First-principles data

cubic Sc<sub>3</sub>Os (Pm-3n, cubic) | r2SCAN | total spin moment: 2.2 μB/formula unit